DFT (PBE) run on Hf3SnS8 (P-4m2) finished: unit cell volume (12 atoms) = 253.6 Å³
HSE06+D3(BJ) run on BaPbCl (R-3m, rhombohedral) finished: unit cell volume (hexagonal axes, Z = 6) = 601.9 Å³
PET-OMat-S (machine-learned potential) run on TiCrN2 (P3m1) finished: unit cell volume = 110.0 Å³, number of atoms in the cell = 12
WC run on Co3ZnC (Pm-3m, cubic) finished: unit cell volume (Z = 1) = 50.69 Å³, volume per atom = 10.14 Å³
r2SCAN meta-GGA run on Ca2MgPd3Sn4 (P-4m2, tetragonal) finished: unit cell volume = 229.3 Å³, number of formula units Z = 1
r2SCAN meta-GGA run on CaLa2HfO6 (P-6m2, hexagonal) finished: unit cell volume = 161.0 Å³, number of formula units Z = 1
PET-OMAD-S+D3(BJ) (machine-learned potential) run on BaGaAlSeS3 (Aem2, orthorhombic) finished: unit cell volume = 686.6 Å³, number of formula units Z = 4
r2SCAN meta-GGA run on Ti7RuAl24 (P4/mmm, tetragonal) finished: unit cell volume = 493.8 Å³, number of atoms in the cell = 32, volume per atom = 15.43 Å³
r2SCAN meta-GGA run on Rb3Ho2TmO6 (C2/m, monoclinic) finished: unit cell volume (Z = 2) = 399.8 Å³
r²SCAN+rVV10 run on PbNd2Si2Se8 (Cc) finished: unit cell volume (Z = 4) = 1396 Å³
DFT-LDA run on TiAuIn (F-43m, cubic) finished: unit cell volume = 237.1 Å³, number of atoms in the cell = 12, volume per atom = 19.76 Å³
PET-MAD-S 1.6 (machine-learned potential) run on BaCdGa3 (I-4m2) finished: unit cell volume = 236.4 Å³, number of formula units Z = 2, volume per atom = 23.64 Å³